First-principles data

## rhombohedral CdAlSbSe (R3m)
r2SCAN+rVV10 results
electron density-of-states effective mass: 0.13 mₑ
conduction-band effective DOS at 300 K: 1.2e+18 cm⁻³
energy offset of the second conduction band from the first: 1.42 eV
hole effective mass m$_{p}$*: 0.43 mₑ
hole density-of-states effective mass: 1.0 mₑ
N$_{v}$ at 300 K: 2.6e+19 cm⁻³